DFT results

r²SCAN with spin–orbit coupling gives tetragonal Pt<sub>5</sub>InP in P4/mmm, tetragonal (remark: The undoped crystal's own electrons and holes change the coefficient by 10 μV/K or more up to 10²⁰ per cm³ at 300 K, up to 10²¹ at 600 K and up to 10²¹ at 900 K, and the second set's often at heavier doping and lower temperature too. Those values, of which some even have their sign reversed, hang on the overlap, and on giving electrons and holes the same relaxation time. r2SCAN can close a real gap. HSE06 gives these bands no gap) a n<sub>i</sub>(300 K) of 1.6e+21 cm^-3, a n<sub>i</sub>(600 K) of 1.7e+21 cm^-3 and a n<sub>i</sub>(900 K) of 1.8e+21 cm^-3.
HSE06 with spin–orbit coupling predicts that orthorhombic TiNiGe in Pnma, orthorhombic has a n<sub>i</sub>(300 K) of 1.3e+20 cm^-3, a n<sub>i</sub>(600 K) of 2.1e+20 cm^-3 and a n<sub>i</sub>(900 K) of 3.7e+20 cm^-3.
r²SCAN with spin–orbit coupling gives Cd2Sn2Sb3P in C2 (remark: The undoped crystal's own electrons and holes change the coefficient by 10 μV/K or more up to 10¹⁸ per cm³ at 300 K, up to 10¹⁹ at 600 K and up to 10²⁰ at 900 K, and the second set's often at heavier doping and lower temperature too. Those values, of which some even have their sign reversed, hang on the gap, and on giving electrons and holes the same relaxation time. r2SCAN usually makes a gap too narrow. HSE06 gives these bands a gap of 0.26 eV) a n<sub>i</sub>(300 K) of 2.7e+17 cm^-3, a n<sub>i</sub>(600 K) of 1.5e+18 cm^-3 and a n<sub>i</sub>(900 K) of 5.3e+18 cm^-3.
HSE06 with spin–orbit coupling gives Cu3PO4 in I-42m a n<sub>i</sub>(900 K) of 9.2e+16 cm^-3.
r²SCAN with spin–orbit coupling predicts that tetragonal ZnInAlSe<sub>4</sub> in I-4, tetragonal has a n<sub>i</sub>(900 K) of 5.3e+14 cm^-3.
r²SCAN with spin–orbit coupling gives monoclinic BiSb<sub>3</sub>S<sub>6</sub> in P2<sub>1</sub>/m, monoclinic (remark: The undoped crystal's own electrons and holes change the coefficient by 10 μV/K or more up to 10¹⁹ per cm³ at 900 K, and the second set's often at heavier doping and lower temperature too. Those values hang on the gap, and on giving electrons and holes the same relaxation time. r2SCAN usually makes a gap too narrow. HSE06 gives these bands a gap of 1.24 eV) a n<sub>i</sub>(600 K) of 1.8e+16 cm^-3 and a n<sub>i</sub>(900 K) of 5.9e+17 cm^-3.
HSE06 with spin–orbit coupling gives wurtzite gallium monoarsenide in P6<sub>3</sub>mc, hexagonal a n<sub>i</sub>(600 K) of 5.3e+13 cm^-3 and a n<sub>i</sub>(900 K) of 8.1e+15 cm^-3.
HSE06 with spin–orbit coupling predicts that CuInP2Se6 in P-31c has a n<sub>i</sub>(900 K) of 5.2e+16 cm^-3.
HSE06 with spin–orbit coupling gives tetragonal Hf<sub>2</sub>Pd<sub>2</sub>InBi in I-42d, tetragonal a n<sub>i</sub>(300 K) of 4.4e+15 cm^-3, a n<sub>i</sub>(600 K) of 1.3e+18 cm^-3 and a n<sub>i</sub>(900 K) of 1.1e+19 cm^-3.
HSE06 with spin–orbit coupling gives orthorhombic WGe<sub>2</sub> (tungsten digermanide) in Pnma, orthorhombic a n<sub>i</sub>(300 K) of 2.4e+20 cm^-3, a n<sub>i</sub>(600 K) of 2.8e+20 cm^-3 and a n<sub>i</sub>(900 K) of 3.3e+20 cm^-3.
HSE06 with spin–orbit coupling gives Sr2Ag2ZrS5 in C2/m a n<sub>i</sub>(600 K) of 7.5e+14 cm^-3 and a n<sub>i</sub>(900 K) of 6.6e+16 cm^-3.
r²SCAN with spin–orbit coupling predicts that orthorhombic Cd<sub>4</sub>SeS<sub>3</sub> in Pmn2<sub>1</sub>, orthorhombic has a n<sub>i</sub>(900 K) of 3.4e+15 cm^-3.
r²SCAN with spin–orbit coupling predicts that monoclinic Sr<sub>4</sub>Bi<sub>2</sub>O in P2<sub>1</sub>/m, monoclinic (remark: The undoped crystal's own electrons and holes change the coefficient by 10 μV/K or more up to 10¹⁹ per cm³ at 600 K and up to 10²⁰ at 900 K, and the second set's often at heavier doping and lower temperature too. Those values, of which some even have their sign reversed, hang on the gap, and on giving electrons and holes the same relaxation time. r2SCAN usually makes a gap too narrow. HSE06 gives these bands a gap of 0.14 eV) has a n<sub>i</sub>(300 K) of 4.8e+16 cm^-3, a n<sub>i</sub>(600 K) of 1.2e+18 cm^-3 and a n<sub>i</sub>(900 K) of 6e+18 cm^-3.
r²SCAN with spin–orbit coupling predicts that BiInAl2S6 in C2/c has a n<sub>i</sub>(900 K) of 5.7e+15 cm^-3.
r²SCAN with spin–orbit coupling predicts that RuGa2 in Fddd (remark: The undoped crystal's own electrons and holes change the coefficient by 10 μV/K or more up to 10¹⁹ per cm³ at 600 K and up to 10¹⁹ at 900 K, and the second set's often at heavier doping and lower temperature too. Those values hang on the gap, and on giving electrons and holes the same relaxation time. HSE06 gives these bands a gap of 0.59 eV) has a n<sub>i</sub>(300 K) of 1.2e+17 cm^-3, a n<sub>i</sub>(600 K) of 4.2e+18 cm^-3 and a n<sub>i</sub>(900 K) of 1.8e+19 cm^-3.
HSE06 with spin–orbit coupling gives tetragonal Zr<sub>2</sub>TiNi<sub>4</sub>Sb<sub>4</sub> in I-42m, tetragonal a n<sub>i</sub>(600 K) of 1.5e+17 cm^-3 and a n<sub>i</sub>(900 K) of 2.8e+18 cm^-3.
r²SCAN with spin–orbit coupling predicts that orthorhombic Cs<sub>2</sub>Se<sub>3</sub> in Cmc2<sub>1</sub>, orthorhombic (remark: The undoped crystal's own electrons and holes change the coefficient by 10 μV/K or more up to 10¹⁹ per cm³ at 900 K, and the second set's often at heavier doping and lower temperature too. Those values, of which some even have their sign reversed, hang on the gap, and on giving electrons and holes the same relaxation time. r2SCAN usually makes a gap too narrow. HSE06 gives these bands a gap of 1.63 eV) has a n<sub>i</sub>(600 K) of 1.1e+16 cm^-3 and a n<sub>i</sub>(900 K) of 5.7e+17 cm^-3.
HSE06 with spin–orbit coupling predicts that BaYCuTe2S in Cmcm has a n<sub>i</sub>(600 K) of 9.3e+14 cm^-3 and a n<sub>i</sub>(900 K) of 6e+16 cm^-3.
r²SCAN with spin–orbit coupling gives rhombohedral CdAlSbSe in R3m, rhombohedral (remark: The undoped crystal's own electrons and holes change the coefficient by 10 μV/K or more up to 10¹⁸ per cm³ at 900 K, and the second set's often at heavier doping and lower temperature too. Those values hang on the gap, and on giving electrons and holes the same relaxation time. r2SCAN usually makes a gap too narrow. HSE06 gives these bands a gap of 1.06 eV) a n<sub>i</sub>(600 K) of 6.9e+15 cm^-3 and a n<sub>i</sub>(900 K) of 1.6e+17 cm^-3.
HSE06 with spin–orbit coupling gives orthorhombic CaCuScSeS<sub>2</sub> in Cmcm, orthorhombic a n<sub>i</sub>(900 K) of 4.1e+15 cm^-3.
HSE06 with spin–orbit coupling gives monoclinic GaAl<sub>2</sub>As<sub>3</sub> in Cc, monoclinic a n<sub>i</sub>(900 K) of 3.5e+14 cm^-3.
HSE06 with spin–orbit coupling predicts that monoclinic Ba<sub>4</sub>Sn<sub>2</sub>O in P2<sub>1</sub>/m, monoclinic has a n<sub>i</sub>(300 K) of 3e+19 cm^-3, a n<sub>i</sub>(600 K) of 7.7e+19 cm^-3 and a n<sub>i</sub>(900 K) of 1.4e+20 cm^-3.
r²SCAN with spin–orbit coupling predicts that hexagonal Mg<sub>8</sub>ZnN<sub>6</sub> in P6<sub>3</sub>/mcm, hexagonal has a n<sub>i</sub>(900 K) of 6.4e+15 cm^-3.
r²SCAN with spin–orbit coupling predicts that tetragonal Cu<sub>2</sub>InAlS<sub>4</sub> in I-42m, tetragonal (remark: The undoped crystal's own electrons and holes change the coefficient by 10 μV/K or more up to 10¹⁸ per cm³ at 900 K, and the second set's often at heavier doping and lower temperature too. Those values hang on the gap, and on giving electrons and holes the same relaxation time. r2SCAN usually makes a gap too narrow. HSE06 gives these bands a gap of 1.75 eV) has a n<sub>i</sub>(600 K) of 8.5e+15 cm^-3 and a n<sub>i</sub>(900 K) of 3.2e+17 cm^-3.